r²SCAN predicts that triclinic Al<sub>4</sub>ZnCu<sub>7</sub> (P-1, #2) has a conventional cell volume (12 atoms) of 151.4 Å³.
r2SCAN+D3(BJ)-ATM predicts that orthorhombic ZnMgSe<sub>2</sub> (Pmc2<sub>1</sub>, #26) has a unit cell volume of 193.7 Å³, a number of formula units Z of 2 and a volume per atom of 24.21 Å³.
MS0 predicts that InAl2GaP2Sb2 (Pm) has a volume of the conventional unit cell of 207.6 Å³ and a number of formula units Z of 1.
r²SCAN predicts that monoclinic Sc<sub>6</sub>SiS<sub>5</sub> (C2/m, #12) has a unit cell volume of 437.2 Å³ and a number of atoms in the cell of 24.
r²SCAN gives tetragonal Ag<sub>4</sub>NiMg<sub>5</sub> (P4/mmm, #123) a conventional cell volume of 171.6 Å³ and a number of atoms in the cell of 10.
MACE-MPA-0 (machine-learned potential) gives monoclinic Al<sub>5</sub>Rh<sub>2</sub>Ti (P2/m, #10) a unit cell volume of 117.4 Å³, a number of formula units Z of 1 and a volume per atom of 14.68 Å³.
r²SCAN gives tetragonal Zn<sub>3</sub>CdTe<sub>4</sub> (P-4m2, #115) a cell volume V of 241.2 Å³, a number of formula units Z of 1 and a volume per atom of 30.15 Å³.
BEEF-vdW predicts that orthorhombic GaZr<sub>2</sub>P (Cmcm, #63) has a conventional cell volume of 305.6 Å³ and a number of formula units Z of 4.
rVV10 predicts that hexagonal TaMoS<sub>2</sub>Se<sub>2</sub> (P-6m2, #187) has a conventional cell volume (6 atoms) of 123.9 Å³.
MACE-MPA-0 (machine-learned potential) predicts that ZrFe6Ge6 (P6/mmm) has a unit cell volume of 180.0 Å³ and a number of atoms in the cell of 13.
PBEsol predicts that BaSrHfZrO6 (P4/nmm) has a cell volume V of 284.9 Å³, a number of formula units Z of 2 and a volume per atom of 14.25 Å³.
MACE-MPA-0 (machine-learned potential) gives hexagonal AlHf<sub>4</sub>SiC<sub>2</sub> (P-6m2, #187) a unit-cell volume of 128.8 Å³, a number of formula units Z of 1 and a volume per atom of 16.10 Å³.